Calculated properties

## Mg2ZnS3 (Cc), temperature: 300, mass of: Zn, mass: 24.3
Boltzmann equation in r2SCAN, with Zn's mass set to 24.3 results
4-phonon to total scattering rate ratio τ_4ph⁻¹/τ_tot⁻¹ for heat-carrying modes with one element's mass rescaled (phonon BTE, r2SCAN, 300 K): 12.3 %
phonon mean free path at 50% cumulative lattice thermal conductivity at 300 K (BTE, r2SCAN, one element's mass changed): 74.6 nm
BTE-calculated LTC along the a axis at 300 K using r2SCAN with one element assigned a different mass: 29.62 W/mK
phonon thermal conductivity along the b axis at T = 300 K from r²SCAN Boltzmann transport calculations with the mass of one atomic species modified: 26.94 W/mK
c-axis lattice thermal conductivity at 300 K from the Boltzmann transport equation in r2SCAN with the atomic mass of one element altered: 29.00 W/mK